| formula | space group | method | result |
|---|---|---|---|
| orthorhombic Y4SnS2 | #63 | r2SCAN+rVV10 | elastic tensor component C11 122 GPa; elastic tensor component C12 66.2 GPa; elastic tensor component C13 48.6 GPa; elastic tensor component C22 111 GPa; elastic tensor component C23 59.6 GPa; elastic tensor component C33 141 GPa |
| orthorhombic ScPdPtAg | #47 | r²SCAN | elastic tensor component C11 233 GPa; elastic tensor component C12 142 GPa; elastic tensor component C13 115 GPa; elastic tensor component C22 229 GPa; elastic tensor component C23 113 GPa; elastic tensor component C33 217 GPa |
| tetragonal V2CrIr2CuAl2 | #115 | r²SCAN | elastic tensor component C11 362 GPa; elastic tensor component C12 85.3 GPa; elastic tensor component C13 156 GPa; elastic tensor component C33 270 GPa; elastic tensor component C44 141 GPa; elastic tensor component C66 65.2 GPa |
| monoclinic KFe(SO4)2 | #12 | r2SCAN+U | elastic tensor component C46 0.4 GPa |
| monoclinic AgPb2Br5 | #15 | r2SCAN+rVV10 | elastic tensor component C11 55.0 GPa; elastic tensor component C12 25.9 GPa; elastic tensor component C13 31.8 GPa; elastic tensor component C22 40.2 GPa; elastic tensor component C23 32.8 GPa; elastic tensor component C33 54.3 GPa |
| triclinic Cu9Ti2O6(B2O5)2(BO3)2 | #2 | r²SCAN | elastic tensor component C45 2.6 GPa; elastic tensor component C46 38.0 GPa; elastic tensor component C56 3.9 GPa |
| triclinic Bi3W2SbO12 | #1 | r²SCAN | elastic tensor component C44 50.6 GPa; elastic tensor component C55 68.5 GPa; elastic tensor component C66 37.6 GPa; elastic tensor component C14 -10.2 GPa; elastic tensor component C15 -2.4 GPa; elastic tensor component C16 1.6 GPa |
| orthorhombic ordered Ba0.75Ca0.25 | #71 | r²SCAN | elastic tensor component C44 3.1 GPa; elastic tensor component C55 9.1 GPa; elastic tensor component C66 10.9 GPa |
| ScZr2NiCu2Al3 | Amm2 | r²SCAN | elastic tensor component C11 172 GPa; elastic tensor component C12 108 GPa; elastic tensor component C13 100 GPa; elastic tensor component C22 195 GPa; elastic tensor component C23 77.8 GPa; elastic tensor component C33 204 GPa |
| monoclinic Sr7Mn4O13 | #14 | r2SCAN+U | elastic tensor component C44 45.5 GPa; elastic tensor component C55 57.5 GPa; elastic tensor component C66 57.9 GPa; elastic tensor component C15 -22.1 GPa; elastic tensor component C25 3.1 GPa; elastic tensor component C35 -13.4 GPa |
| cubic Nd6Mg23C | #225 | r²SCAN | elastic tensor component C11 63.8 GPa; elastic tensor component C12 31.9 GPa; elastic tensor component C44 36.1 GPa |
| monoclinic Rh2SbTe3 | #6 | r²SCAN | elastic tensor component C11 154 GPa; elastic tensor component C12 81.2 GPa; elastic tensor component C13 72.6 GPa; elastic tensor component C22 172 GPa; elastic tensor component C23 56.4 GPa; elastic tensor component C33 200 GPa |
| orthorhombic Li7Sn2 | #65 | r²SCAN | elastic tensor component C44 11.9 GPa; elastic tensor component C55 34.3 GPa; elastic tensor component C66 39.7 GPa |
| tetragonal Sr2Pd4CuGa3 | #115 | r²SCAN | elastic tensor component C11 114 GPa; elastic tensor component C12 61.5 GPa; elastic tensor component C13 85.7 GPa; elastic tensor component C33 115 GPa; elastic tensor component C44 28.7 GPa; elastic tensor component C66 9.6 GPa |
| Sr6MgIn5 | Immm | r²SCAN | elastic tensor component C44 28.6 GPa; elastic tensor component C55 9.1 GPa; elastic tensor component C66 30.8 GPa |
| tetragonal Y5AlS4 | #87 | r²SCAN | elastic tensor component C16 22.4 GPa |